{"compound": "BiIn4Te3", "space_group": "No. 221", "system": "spin-orbit: if heavy", "method": "the Boltzmann equation for a metal (on r²SCAN's electron-phonon coupling, with PBEsol's spin-orbit correction)", "phonon-limited resistivity at 300 K in r2SCAN, with any correction for spin-orbit coupling [μΩ cm]": 24.04, "phonon-limited resistivity at 300 K along the best direction in r2SCAN, with any correction for spin-orbit coupling [μΩ cm]": 24.04, "ratio of the highest to the lowest resistivity by direction in r2SCAN, with any correction for spin-orbit coupling": 1.00, "mean free path of electrons at 300 K in r2SCAN, with any correction for spin-orbit coupling [nm]": 6.7, "Drude lifetime of the electrons at 300 K in r2SCAN, with any correction for spin-orbit coupling [fs]": 6.2, "resistivity at 300 K of a square wire 8 nm wide in r2SCAN, with any correction for spin-orbit coupling [μΩ cm]": 34.9}